r2SCAN predicts that BaAgSn [#44] has an E_above_hull of 0.0 meV per atom, a cohesive energy of 3.31 eV/atom, a density of states at the Fermi energy of 0.21 per eV per atom, a band-structure Sommerfeld coefficient γ<sub>band</sub> of 1.50 mJ/(mol K²), a mass per unit volume of 6.68 g/cm³ and an energy of formation including the spin-orbit interaction of -0.584 eV/atom.
r2SCAN predicts that Y<sub>5</sub>Ge<sub>4</sub> [#64] has an E_above_hull of 10 meV per atom, a cohesive energy of 5.01 eV/atom, a density of states at the Fermi energy of 0.43 per eV per atom, a band-structure Sommerfeld coefficient γ<sub>band</sub> of 9.09 mJ/(mol K²) and a mass per unit volume of 5.57 g/cm³.
r2SCAN gives Ta2GeC [P63/mmc] an E_above_hull of 1 meV per atom, a cohesive energy of 7.39 eV/atom, a density of states at the Fermi energy of 0.29 per eV per atom, a band-structure Sommerfeld coefficient γ<sub>band</sub> of 2.68 mJ/(mol K²), a mass per unit volume of 13.11 g/cm³ and an energy of formation including the spin-orbit interaction of -0.535 eV/atom.
r2SCAN predicts that SmCoSi3 [I4mm] has an E_above_hull of 0.0 meV per atom, a density of states at the Fermi energy of 0.32 per eV per atom, a band-structure Sommerfeld coefficient γ<sub>band</sub> of 3.80 mJ/(mol K²) and a mass per unit volume of 6.14 g/cm³.
r2SCAN predicts that Nb<sub>2</sub>W<sub>2</sub>Mo<sub>3</sub> [#12] has an E_above_hull of 31 meV per atom, a cohesive energy of 6.60 eV/atom, a density of states at the Fermi energy of 0.46 per eV per atom, a band-structure Sommerfeld coefficient γ<sub>band</sub> of 7.63 mJ/(mol K²), a mass per unit volume of 12.25 g/cm³ and an energy of formation including the spin-orbit interaction of -0.069 eV/atom.
r2SCAN gives V<sub>2</sub>WIr<sub>5</sub> [#55] an E_above_hull of 61 meV per atom, a cohesive energy of 7.06 eV/atom, a density of states at the Fermi energy of 0.58 per eV per atom, a band-structure Sommerfeld coefficient γ<sub>band</sub> of 11.04 mJ/(mol K²), a mass per unit volume of 18.38 g/cm³ and an energy of formation including the spin-orbit interaction of -0.442 eV/atom.
r2SCAN gives CaNi2Si3 [C2/m] an E_above_hull of 54 meV per atom, a cohesive energy of 4.76 eV/atom, a density of states at the Fermi energy of 0.24 per eV per atom, a band-structure Sommerfeld coefficient γ<sub>band</sub> of 3.42 mJ/(mol K²) and a mass per unit volume of 4.61 g/cm³.
r2SCAN+rVV10 gives Ce2BiSbSe2 [P-4m2] an E_above_hull of 0.0 meV per atom, a cohesive energy of 4.84 eV/atom, a density of states at the Fermi energy of 0.18 per eV per atom, a band-structure Sommerfeld coefficient γ<sub>band</sub> of 2.52 mJ/(mol K²), a mass per unit volume of 7.65 g/cm³ and an energy of formation including the spin-orbit interaction of -1.593 eV/atom.
r2SCAN gives NbFePd14 [P4/mmm, no. 123] an E_above_hull of 37 meV per atom, a cohesive energy of 4.46 eV/atom, a density of states at the Fermi energy of 0.86 per eV per atom, a band-structure Sommerfeld coefficient γ<sub>band</sub> of 32.5 mJ/(mol K²) and a mass per unit volume of 11.41 g/cm³.
r2SCAN+rVV10 gives La<sub>4</sub>GaSe<sub>2</sub>S [#10] an E_above_hull of 44 meV per atom, a cohesive energy of 5.46 eV/atom, a density of states at the Fermi energy of 0.50 per eV per atom, a band-structure Sommerfeld coefficient γ<sub>band</sub> of 9.44 mJ/(mol K²) and a mass per unit volume of 5.98 g/cm³.
r2SCAN gives Y<sub>2</sub>CoAgC [#123] an E_above_hull of 0.0 meV per atom, a cohesive energy of 5.07 eV/atom, a density of states at the Fermi energy of 0.43 per eV per atom, a band-structure Sommerfeld coefficient γ<sub>band</sub> of 5.00 mJ/(mol K²) and a mass per unit volume of 6.46 g/cm³.
r2SCAN predicts that CaLa5Zn6 [Cmmm] has an E_above_hull of 10 meV per atom, a cohesive energy of 2.86 eV/atom, a density of states at the Fermi energy of 0.90 per eV per atom, a band-structure Sommerfeld coefficient γ<sub>band</sub> of 25.4 mJ/(mol K²) and a mass per unit volume of 5.96 g/cm³.
r2SCAN gives Ca<sub>6</sub>PdAg<sub>3</sub> [#11] an E_above_hull of 71 meV per atom, a cohesive energy of 2.81 eV/atom, a density of states at the Fermi energy of 0.59 per eV per atom, a band-structure Sommerfeld coefficient γ<sub>band</sub> of 13.8 mJ/(mol K²) and a mass per unit volume of 3.77 g/cm³.
r2SCAN predicts that Y<sub>6</sub>Ge<sub>3</sub>AsS<sub>2</sub> [#12] has an E_above_hull of 55 meV per atom, a cohesive energy of 5.32 eV/atom, a density of states at the Fermi energy of 0.37 per eV per atom, a band-structure Sommerfeld coefficient γ<sub>band</sub> of 10.4 mJ/(mol K²) and a mass per unit volume of 5.13 g/cm³.
r2SCAN predicts that CaMg<sub>8</sub>Cu<sub>4</sub> [#139] has an E_above_hull of 44 meV per atom, a cohesive energy of 2.48 eV/atom, a density of states at the Fermi energy of 0.41 per eV per atom, a band-structure Sommerfeld coefficient γ<sub>band</sub> of 12.7 mJ/(mol K²) and a mass per unit volume of 3.33 g/cm³.
r2SCAN predicts that CaLaFe<sub>2</sub>Ge<sub>4</sub> [#1] has an E_above_hull of 84 meV per atom, a cohesive energy of 4.29 eV/atom, a density of states at the Fermi energy of 0.44 per eV per atom, a band-structure Sommerfeld coefficient γ<sub>band</sub> of 8.40 mJ/(mol K²) and a mass per unit volume of 6.09 g/cm³.
r2SCAN predicts that Mg<sub>3</sub>GaAl [#71] has an E_above_hull of 69 meV per atom, a cohesive energy of 2.35 eV/atom, a density of states at the Fermi energy of 0.32 per eV per atom, a band-structure Sommerfeld coefficient γ<sub>band</sub> of 3.75 mJ/(mol K²) and a mass per unit volume of 2.79 g/cm³.
r2SCAN+rVV10 gives YInPo<sub>2</sub> [#166] an E_above_hull of 25 meV per atom, a cohesive energy of 3.86 eV/atom, a density of states at the Fermi energy of 0.016 per eV per atom, a band-structure Sommerfeld coefficient γ<sub>band</sub> of 0.16 mJ/(mol K²), a mass per unit volume of 7.30 g/cm³ and an energy of formation including the spin-orbit interaction of -0.791 eV/atom.
r2SCAN predicts that CrMn4Al3 [P4/mmm] has an E_above_hull of 40 meV per atom, a cohesive energy of 3.61 eV/atom, a density of states at the Fermi energy of 0.54 per eV per atom, a band-structure Sommerfeld coefficient γ<sub>band</sub> of 10.24 mJ/(mol K²) and a mass per unit volume of 5.32 g/cm³.
r2SCAN predicts that Na<sub>2</sub>Au<sub>2</sub>PuSe<sub>4</sub> [#12] has an E_above_hull of 75 meV per atom, a cohesive energy of 3.48 eV/atom, a density of states at the Fermi energy of 0.37 per eV per atom, a band-structure Sommerfeld coefficient γ<sub>band</sub> of 7.92 mJ/(mol K²), a mass per unit volume of 7.71 g/cm³ and an energy of formation including the spin-orbit interaction of -0.997 eV/atom.
r2SCAN+rVV10 gives Co<sub>2</sub>TiSe<sub>3</sub> [#11] an E_above_hull of 93 meV per atom, a cohesive energy of 4.50 eV/atom, a density of states at the Fermi energy of 0.31 per eV per atom, a band-structure Sommerfeld coefficient γ<sub>band</sub> of 4.32 mJ/(mol K²) and a mass per unit volume of 5.71 g/cm³.
r2SCAN predicts that Mg4RuPtGe2 [P-6m2, no. 187] has an E_above_hull of 44 meV per atom, a cohesive energy of 3.78 eV/atom, a density of states at the Fermi energy of 0.21 per eV per atom, a band-structure Sommerfeld coefficient γ<sub>band</sub> of 3.92 mJ/(mol K²), a mass per unit volume of 6.36 g/cm³ and an energy of formation including the spin-orbit interaction of -0.455 eV/atom.
r2SCAN predicts that Cu<sub>3</sub>Co<sub>3</sub>Se<sub>8</sub> [#166] has an E_above_hull of 23 meV per atom, a cohesive energy of 3.58 eV/atom, a density of states at the Fermi energy of 0.48 per eV per atom, a band-structure Sommerfeld coefficient γ<sub>band</sub> of 16.0 mJ/(mol K²) and a mass per unit volume of 6.57 g/cm³.
r2SCAN gives LaNi<sub>2</sub>Cu<sub>9</sub> [#141] an E_above_hull of 49 meV per atom, a cohesive energy of 4.09 eV/atom, a density of states at the Fermi energy of 0.48 per eV per atom, a band-structure Sommerfeld coefficient γ<sub>band</sub> of 13.6 mJ/(mol K²) and a mass per unit volume of 8.58 g/cm³.
r2SCAN gives Ag<sub>6</sub>Au<sub>2</sub>Sb [#71] an E_above_hull of 62 meV per atom, a cohesive energy of 2.95 eV/atom, a density of states at the Fermi energy of 0.28 per eV per atom, a band-structure Sommerfeld coefficient γ<sub>band</sub> of 5.85 mJ/(mol K²), a mass per unit volume of 11.72 g/cm³ and an energy of formation including the spin-orbit interaction of 0.012 eV/atom.
r2SCAN gives YPSe [#62] an E_above_hull of 28 meV per atom, a cohesive energy of 4.97 eV/atom, a density of states at the Fermi energy of 0.007 per eV per atom, a band-structure Sommerfeld coefficient γ<sub>band</sub> of 0.048 mJ/(mol K²) and a mass per unit volume of 5.16 g/cm³.
r2SCAN+U predicts that Sr<sub>2</sub>La<sub>2</sub>CuMnO<sub>8</sub> [#123] has an E_above_hull of 42 meV per atom, a density of states at the Fermi energy of 0.07 per eV per atom, a band-structure Sommerfeld coefficient γ<sub>band</sub> of 2.4 mJ/(mol K²) and a mass per unit volume of 6.28 g/cm³.
r2SCAN predicts that AgAu<sub>5</sub>Si [#123] has an E_above_hull of 25 meV per atom, a cohesive energy of 3.54 eV/atom, a density of states at the Fermi energy of 0.31 per eV per atom, a band-structure Sommerfeld coefficient γ<sub>band</sub> of 5.04 mJ/(mol K²), a mass per unit volume of 15.1 g/cm³ and an energy of formation including the spin-orbit interaction of -0.021 eV/atom.
r2SCAN gives Li<sub>2</sub>RhGe<sub>2</sub> [#166] an E_above_hull of 0.0 meV per atom, a cohesive energy of 3.76 eV/atom, a density of states at the Fermi energy of 0.25 per eV per atom, a band-structure Sommerfeld coefficient γ<sub>band</sub> of 2.95 mJ/(mol K²) and a mass per unit volume of 6.38 g/cm³.
r2SCAN gives ordered ScSe<sub>0.25</sub>S<sub>0.75</sub> [#194] an E_above_hull of 12 meV per atom, a cohesive energy of 5.50 eV/atom, a density of states at the Fermi energy of 0.42 per eV per atom, a band-structure Sommerfeld coefficient γ<sub>band</sub> of 1.98 mJ/(mol K²) and a mass per unit volume of 4.02 g/cm³.
r2SCAN predicts that HoRhZn [#62] has an E_above_hull of 0.0 meV per atom, a density of states at the Fermi energy of 0.44 per eV per atom, a band-structure Sommerfeld coefficient γ<sub>band</sub> of 3.09 mJ/(mol K²) and a mass per unit volume of 10.09 g/cm³.
r2SCAN gives YAuZnIn [#216] an E_above_hull of 95 meV per atom, a cohesive energy of 3.43 eV/atom, a density of states at the Fermi energy of 0.27 per eV per atom, a band-structure Sommerfeld coefficient γ<sub>band</sub> of 2.60 mJ/(mol K²), a mass per unit volume of 9.50 g/cm³ and an energy of formation including the spin-orbit interaction of -0.589 eV/atom.